Computed values

AlN, complex of a Ca-for-Al substitution and a Mg-for-Al substitution; HSE06; pair binding energy (positive if bound) for (Ca_Al–Mg_Al)[+] from Ca_Al[+] + Mg_Al[0]: 0.43 eV; pair binding energy (positive if bound) for (Ca_Al–Mg_Al)[0] from Ca_Al[0] + Mg_Al[0]: 0.53 eV; pair binding energy (positive if bound) for (Ca_Al–Mg_Al)[−] from Ca_Al[0] + Mg_Al[−]: 0.29 eV; pair binding energy (positive if bound) for (Ca_Al–Mg_Al)[2−] from Ca_Al[−] + Mg_Al[−]: -0.60 eV
diamond-cubic Ge [Fd-3m], C on Ge's site next to interstitial H; HSE06; pair binding energy (positive if bound) for E_F at the VBM: 0.91 eV; pair binding energy (positive if bound) for E_F at midgap: 1.28 eV; pair binding energy (positive if bound) for E_F at the CBM: 1.33 eV; pair binding energy (positive if bound) for neutral defects: 1.58 eV